First-principles data

tetragonal Sr2Zn4Ge3Bi (P-4m2, No. 115) | DFT (r2SCAN) | free-carrier plasma energy without interband screening 5.00 eV | lowest unscreened intraband plasma energy over electric-field directions 1.08 eV | lowest plasmon energy 12.86 eV | total solar absorptance of an opaque surface 43 % | daylight transmission at 10 nm thickness 19 % | hyperbolic bandwidth 0.79 eV
monoclinic KAgYBr6 (C2, No. 5) | r2SCAN+rVV10 | average Bader volume per K atom 22.2 Å^3 | average Bader volume per Ag atom 18.3 Å^3 | average Bader volume per Y atom 14.8 Å^3 | average Bader volume per Br atom 40.5 Å^3
C14 ScMn2 (P63/mmc) | r2SCAN0 | V/N 20.2 Å³ per atom
monoclinic FeRuRh8Ni2 (Cm, No. 8) | MS-PBEl (remark: doubtful: it includes the strain energy of another functional's geometry) | formation energy 0.04 eV atom⁻¹
hexagonal AgZn5 (P-62m, No. 189) | DFT (r2SCAN) | shear modulus G 57.6 GPa | Young's modulus of elasticity 145 GPa | Poisson coefficient 0.26 | D_calc 8.30 g cm⁻³ | modulus of hydrostatic compression 101 GPa | universal elastic anisotropy index 0.02
tetragonal MgAg2SnSe4 (I-4, No. 82) | DFT (r2SCAN) | V/N 27.4 Å³ per atom
monoclinic Ac2TiVS6 (P2_1/c, No. 14) | r2SCAN with spin–orbit coupling | magnetocrystalline anisotropy energy per unit volume 0.012 MJ/m³
SrCa3Sn2 (Pmc21), electrons | r2SCAN with spin–orbit coupling (remark: The undoped crystal's own electrons and holes change the coefficient by 10 μV/K or more up to 10¹⁸ per cm³ at 600 K and up to 10¹⁹ at 900 K, and the second set's often at heavier doping and lower temperature too. Those values hang on the gap, and on giving electrons and holes the same relaxation time. r2SCAN usually makes a gap too narrow. HSE06 gives these bands a gap of 0.57 eV) | highest power factor normalised by the relaxation time at 300 K 8.4 ×10¹⁰ W/(m K² s) | highest power factor normalised by the relaxation time at 600 K 26 ×10¹⁰ W/(m K² s) | highest power factor normalised by the relaxation time at 900 K 44 ×10¹⁰ W/(m K² s)
hexagonal CaLaNi6Pd2B2 (P6/mmm, No. 191) | DFT (r2SCAN) | average Bader volume per Ca atom 13.0 Å^3 | average Bader volume per La atom 18.7 Å^3 | average Bader volume per Ni atom 12.8 Å^3 | average Bader volume per Pd atom 19.0 Å^3 | average Bader volume per B atom 7.7 Å^3
trigonal LiBiSnTe3 (P3m1, No. 156) | r2SCAN+rVV10 | me* (DOS) 0.25 m_0 | CB effective density of states at 300 K 3.1e+18 cm⁻³ | spacing of the two lowest CBs 0.18 eV | hole mass 0.34 m_0 | mh* (DOS) 0.38 m_0 | NV (300 K) 6e+18 cm⁻³
Ca(HSeO3)2·H2O (P-1) | DFT (r2SCAN) | specific heat capacity at constant volume cV (T = 298 K) 0.675 J g⁻¹ K⁻¹
tetragonal Be2SeS (P-4m2, No. 115), electron carriers | r2SCAN with spin–orbit coupling | thermopower S with 1e+18 carriers/cm³ at 900 K -524 uV/K | thermopower S with 1e+19 carriers/cm³ at 900 K -330 uV/K | thermopower S with 1e+20 carriers/cm³ at 900 K -164 uV/K
orthorhombic ZrSnS3 (Pnma, No. 62), point defect In_Sn, in the growth that favours it most | r2SCAN+rVV10 with HSE06 band edges | formation energy (charge +1, Fermi level at VBM) 0.26 eV | formation energy (charge 0, Fermi level at VBM) 0.87 eV | formation energy (charge -1, Fermi level at VBM) 1.61 eV
orthorhombic AgZn4 (Immm, No. 71) | DFT (r2SCAN) | C44 64.1 GPa | C55 32.1 GPa | C66 23.6 GPa
YSi(001)/BeO(10-10) contact | r2SCAN+rVV10 with HSE06 band edges (remark: this method failed a lab check: a barrier's change between two metals on one substrate) | n-type barrier height 4.04 eV | p-type barrier height 5.55 eV
tetragonal FePd4PtP (P4/mmm, No. 123) | DFT (r2SCAN) | g(EF) 0.27 per eV per atom
trigonal CrGa2S4 (P-3m1, No. 164), +1.5% biaxial strain in the (0001) plane | DFT (LDA) | magnetization M 0.48 μ_B/atom
rhombohedral iridium(III) selenide (R-3c, No. 167), electron carriers | r2SCAN with spin–orbit coupling (remark: The undoped crystal's own electrons and holes change the coefficient by 10 μV/K or more up to 10¹⁸ per cm³ at 600 K and up to 10²⁰ at 900 K, and the second set's often at heavier doping and lower temperature too. Those values, of which some even have their sign reversed, hang on the gap, and on giving electrons and holes the same relaxation time. r2SCAN usually makes a gap too narrow. HSE06 gives these bands a gap of 1.07 eV) | highest power factor normalised by the relaxation time at 300 K 16 ×10¹⁰ W/(m K² s) | highest power factor normalised by the relaxation time at 600 K 52 ×10¹⁰ W/(m K² s) | highest power factor normalised by the relaxation time at 900 K 79 ×10¹⁰ W/(m K² s)
hexagonal Ga6(BO3)5F3 (P6_3/m, No. 176) | r2SCAN shifted to the HSE06 gap | long-wavelength refractive index 1.69 | ion-clamped dielectric constant 2.85 | real refractive index (589 nm) 1.70 | long-wavelength Δn 0.003 | optical birefringence at 589 nm 0.003 | constringence 75
NaBeB3O6 (Pna21), electrons | HSE06 with spin–orbit coupling | thermopower S with 1e+18 carriers/cm³ at 900 K -573 uV/K | thermopower S with 1e+19 carriers/cm³ at 900 K -375 uV/K | thermopower S with 1e+20 carriers/cm³ at 900 K -187 uV/K
rhombohedral Mg2Cd2Se3Te (R3m, No. 160) | DFT (r2SCAN) | calculated width of the largest electronic gap close to EF 1.056 eV | calculated E_LUMO − E_HOMO 1.056 eV
TaRh2Cu (P4/mmm) | PET-OMat-S (machine-learned potential) | lowest zone-centre optic mode frequency (negative when imaginary) 110.2 cm^-1
ZrTa2Sn (Cmcm) | DFT (r2SCAN) | n(Sn 5p) per atom summed over filled states 3.1 | centroid of the occupied Sn 5p PDOS (EF = 0) -2.94 eV
ZnHfN2 (P3m1) | perturbation theory (r2SCAN) | optical dielectric constant (AMSET input) 7.5
trigonal GaAl5SbAs5 (P3m1, No. 156) | HSEsol | calculated bandgap 0.90 eV
orthorhombic ZnSiN2 (Pna21), -0.5% biaxial strain in the (001) plane | DFT (r2SCAN) | ΔE vs. the undeformed cell 0.778 meV per atom | average in-plane normal stress (+ tensile, − compressive) -2.449 GPa
monoclinic CuGaTeSe (Cc, No. 9) | r2SCAN with spin–orbit coupling (remark: The undoped crystal's own electrons and holes change the coefficient by 10 μV/K or more up to 10¹⁹ per cm³ at 900 K, and the second set's often at heavier doping and lower temperature too. Those values hang on the gap, and on giving electrons and holes the same relaxation time. r2SCAN usually makes a gap too narrow. HSE06 gives these bands a gap of 1.26 eV) | S_undoped(300 K) -728 uV/K | S_undoped(600 K) -376 uV/K | S_undoped(900 K) -254 uV/K
wurtzite zinc oxide (P6_3mc, No. 186), nearest-neighbor H_i–Mg_Zn pair | hybrid DFT (HSE06) | complex binding energy (positive if bound) for Fermi energy at the valence band edge 0.00 eV | complex binding energy (positive if bound) for Fermi energy at mid-gap 0.00 eV | complex binding energy (positive if bound) for Fermi energy at the conduction band edge 0.00 eV | complex binding energy (positive if bound) for neutral pair from neutral constituents 0.00 eV
nickelphosphide (trinickel phosphide) | DFT (r2SCAN) | average Ni Bader charge 0.13 e | average P Bader charge -0.39 e
orthorhombic copper germanium telluride (Fdd2, No. 43) | r2SCAN+rVV10 | Cu-3d N(EF) per eV per Cu atom 0.040 | Ge-4s N(EF) per eV per Ge atom 0.046 | Ge-4p N(EF) per eV per Ge atom 0.017 | Te-5s N(EF) per eV per Te atom 0.004 | Te-5p N(EF) per eV per Te atom 0.087
Pd3P2S8 (P-3m1), at 600 K | r2SCAN+rVV10 | phonon frequency below which 50% of the heat is carried for a grain size of 100 nm 38 cm^-1 | phonon frequency below which 90% of the heat is carried for a grain size of 100 nm 216 cm^-1
monoclinic KSi2P3 (C2/c, No. 15), point defect Si_P, site 8f at 0.13 0.19 0.32 | r2SCAN with HSE06 band edges | FWHM at 300 K of the luminescence from hole capture by a centre of charge -1 0.35 eV